Computed values

According to DFT-HSE06, Cr at the Al position in AgCd$_{2}$AlTe$_{4}$ (I$\bar{4}$2m) has a (1+/0) thermodynamic transition level above the valence band edge of 0.07 eV, a (1+/0) thermodynamic transition level below the conduction band edge of 1.76 eV, a (0/1-) thermodynamic transition level above the valence band edge of 0.72 eV and a (0/1-) thermodynamic transition level below the conduction band edge of 1.10 eV.

According to DD-RSH-CAM, Si at the Al position in K$_{3}$AlP$_{2}$ (P$\bar{1}$) (Wyckoff position 2i (0.34, 0.61, 0.99)) (remark: further charges may be stable) has a (1+/0) thermodynamic transition level above the valence band edge of 1.63 eV and a (1+/0) thermodynamic transition level below the conduction band edge of 0.27 eV.

According to DFT-HSE06, Mg at the Cu position in Cu$_{2}$CdSiTe$_{2}$Se$_{2}$ (Fmm2) has a (1+/0) thermodynamic transition level above the valence band edge of 1.17 eV and a (1+/0) thermodynamic transition level below the conduction band edge of 0.01 eV.

At the r2SCAN with HSE06 band edges level, a Cl-on-F antisite defect in PbFCl-type strontium chloride fluoride (remark: further charges may be stable) shows a (1+/0) thermodynamic transition level above the valence band edge of 1.39 eV and a (1+/0) thermodynamic transition level below the conduction band edge of 5.98 eV.

At the DFT-HSE06 level, the Zn–As complex (Zn$_\text{Ga}$–As$_\text{N}$) in wurtzite gallium mononitride (P6$_{3}$mc) (remark: As_N–Zn_Ga(+3) can rearrange into a lower defect; As_N–Zn_Ga can rearrange into a lower defect) shows a (3+/1+) thermodynamic transition level above the valence band edge of 0.20 eV and a (3+/1+) thermodynamic transition level below the conduction band edge of 3.00 eV.

According to DFT-HSE06, O vacancy in Ba2LaSbO6 (R-3) has a (2+/0) thermodynamic transition level above the valence band edge of 2.96 eV and a (2+/0) thermodynamic transition level below the conduction band edge of 2.90 eV.

According to r2SCAN with HSE06 band edges, C on O's site in PbB4O7 (Pmn21) (site 4b at 0.22 0.87 0.32) (remark: further charges may be stable) has a (1-/2-) thermodynamic transition level above the valence band edge of 3.60 eV and a (1-/2-) thermodynamic transition level below the conduction band edge of 2.03 eV.

According to DD-RSH-CAM, F on O's site in baddeleyite-type TiO2 (P21/c) (site 4e at 0.44 0.18 0.65) (remark: further charges may be stable) has a (1+/0) thermodynamic transition level above the valence band edge of 3.24 eV.

According to DD-RSH-CAM, N at the S position in CuGaSeS (I2$_{1}$2$_{1}$2$_{1}$) has a (0/1-) thermodynamic transition level above the valence band edge of 1.08 eV and a (0/1-) thermodynamic transition level below the conduction band edge of 1.22 eV.

According to r2SCAN with HSE06 band edges, O on Cl's site in Hg2P3Cl (C2/c) has a (1+/1-) thermodynamic transition level above the valence band edge of 1.19 eV and a (1+/1-) thermodynamic transition level below the conduction band edge of 0.55 eV.

At the DFT-HSE06 level, Ni on Nb's site in fergusonite LuNbO4 (C2/c) (remark: further charges may be stable) shows a (2+/1+) thermodynamic transition level above the valence band edge of 1.31 eV, a (2+/1+) thermodynamic transition level below the conduction band edge of 3.92 eV, a (1+/2-) thermodynamic transition level above the valence band edge of 1.41 eV, a (1+/2-) thermodynamic transition level below the conduction band edge of 3.82 eV, a (2-/3-) thermodynamic transition level above the valence band edge of 2.85 eV and a (2-/3-) thermodynamic transition level below the conduction band edge of 2.38 eV.

At the DFT-HSE06 level, interstitial Ta in galena (PbS) (Fm-3m) (remark: further charges may be stable) shows a (5+/4+) thermodynamic transition level above the valence band edge of 0.78 eV, a (5+/4+) thermodynamic transition level below the conduction band edge of 0.03 eV, a (4+/3+) thermodynamic transition level above the valence band edge of 0.79 eV, a (4+/3+) thermodynamic transition level below the conduction band edge of 0.02 eV, a (3+/2+) thermodynamic transition level above the valence band edge of 0.81 eV and a (3+/2+) thermodynamic transition level below the conduction band edge of 0.00 eV.

At the r2SCAN with HSE06 band edges level, a S-on-Cd antisite defect in ordered Cd$_{0.25}$Zn$_{0.75}$S (P$\bar{4}$3m) shows a (1-/2-) thermodynamic transition level above the valence band edge of 2.00 eV and a (1-/2-) thermodynamic transition level below the conduction band edge of 0.94 eV.

According to DFT-r2SCAN, S at the Ga position in Ga$_{40}$O$_{60}$ glass (at.%) (site-averaged) (remark: the same calculation in HSE06 failed its lab check; a learned potential made the glass) has a (3+/2+) thermodynamic transition level above the valence band edge of 2.61 eV, a (2+/1+) thermodynamic transition level above the valence band edge of 0.37 eV, a (1+/0) thermodynamic transition level above the valence band edge of 2.82 eV and a (3+/1+) thermodynamic transition level above the valence band edge of 1.49 eV.

At the DD-RSH-CAM level, Dy at the Cu position in RbCu$_{2}$VS$_{4}$ (Ama2) (crystallographic site 4b, atomic coordinates (0.25, 0.4, 0.25)) (remark: further charges may be stable; 4f levels left out) shows a (2+/1+) thermodynamic transition level above the valence band edge of 0.05 eV, a (2+/1+) thermodynamic transition level below the conduction band edge of 3.01 eV, a (1+/0) thermodynamic transition level above the valence band edge of 2.67 eV and a (1+/0) thermodynamic transition level below the conduction band edge of 0.40 eV.

At the r2SCAN with HSE06 band edges level, a vacant O site in strontium yttrate (Fd$\bar{3}$m) (remark: further charges may be stable) shows a (2+/1+) thermodynamic transition level above the valence band edge of 2.55 eV, a (2+/1+) thermodynamic transition level below the conduction band edge of 2.73 eV, a (1+/0) thermodynamic transition level above the valence band edge of 3.98 eV and a (1+/0) thermodynamic transition level below the conduction band edge of 1.29 eV.